Calculated properties

- RbPbSbO4 in P21/m: r²SCAN volume 21.7 Å³/atom
- CoV in Pm-3m, #221, uniaxial strain ε = -0.5% along [110]: OFR2 density of states within about 0.2 eV of the Fermi level 0.718 states/eV per atom, mean Fermi velocity 2.817 10⁵ m/s, spin polarisation near the Fermi level 71.60 %, largest spin moment on one atom 1.301 μB, energy relative to the unstrained cell 0.296 meV/atom, uniaxial stress, positive in tension -1.201 GPa
- amorphous MgAl2O4, interstitial N, mean over sites: HSE (remark: this method failed its lab check; a learned potential made the glass) transition level above valence band (-1/-3) 3.25 eV, transition level below conduction band (-1/-3) 1.92 eV, transition level above valence band (0/-3) 2.99 eV, transition level below conduction band (0/-3) 2.18 eV
- Li2AgGeF8 in Cmmm, #65: r²SCAN electrons per atom (filled shells, Ag 4d) 9.3, band centre from the valence band top (filled shells, Ag 4d) -2.17 eV, electrons per atom (filled shells, Ge 4s) 0.5, band centre from the valence band top (filled shells, Ge 4s) -8.36 eV, electrons per atom (filled shells, Ge 4p) 0.7, band centre from the valence band top (filled shells, Ge 4p) -5.66 eV
- Rb3Y2ZrS6 in C2/m, #12: r2SCAN+rVV10 volume 25.7 Å³/atom
- CrMn3Pt12 in P4/mmm, #123: r²SCAN volume 14.9 Å³/atom
- MoRu2RhAl2 in P4mm, #99: GGA-PBEsol elastic constant C33 306.9 GPa, elastic constant C44 151.3 GPa, Drude plasma energy (mean over directions) 5.386 eV, Drude plasma energy (in the basal plane) 6.247 eV, Drude plasma energy (along c) 2.995 eV, resistivity times mean free path, ρλ (mean over directions) 9.728 10⁻¹⁶ Ω m²
- Cu2ZnSnSe3S in P1, F on Se's site, site 1a at 0.16 0.64 0.78: r2SCAN with HSE06 band edges (remark: further charges may be stable) transition level above valence band (+1/-1) 0.61 eV, transition level below conduction band (+1/-1) 0.30 eV
- BeZn4Se3Te2 in Imm2, #44, uniaxial strain ε = -1.5% along [010]: GGA-PBEsol (remark: doubtful) static dielectric constant 10.4
- BaSr2O3 in P-3m1, #164, O-site vacancy, 2d (1/3, 2/3, z) with z = 0.82: r2SCAN with HSE06 band edges (remark: further charges may be stable) unpaired electrons (charge +2) 0.00, unpaired electrons (charge +1) 1, unpaired electrons (charge 0) 0.00
- CaB4O7 in Pmn21, Si on B's site, site 4b at 0.12 0.67 0.49: HSE transition level above valence band (+1/-1) 6.01 eV, transition level below conduction band (+1/-1) 2.58 eV, transition level above valence band (-1/-3) 7.15 eV, transition level below conduction band (-1/-3) 1.44 eV
- layered α-LiAlO2: a thermal average over PBEsol's bands (fitted to HSE06's) electrons' conductivity mass on HSE06's bands 0.521 mₑ
- MoSi2O6 in C2/c, #15: r2SCAN+U volume 12.3 Å³/atom
- R-3 BaSnF6 (01-12)/Pnma K2SO4 (010) interface: r2SCAN+rVV10 work of separation 0.49 J/m², shortest distance across 2.17 Å, interface dipole 0.91 eV
- Sc3CoIn3Ge2 in P-62m, #189: r²SCAN quadrupole coupling size (Co) 30.5 MHz, highest NQR line (Co) 6.53 MHz, field gradient Vzz (In) -13.0 ×10²¹ V/m², field gradient's asymmetry (In) 0.22, quadrupole coupling size (In) 242 MHz, highest NQR line (In) 40.2 MHz
- YbAgGe in P-62m, #189: OFR2 formation energy -0.56 eV/atom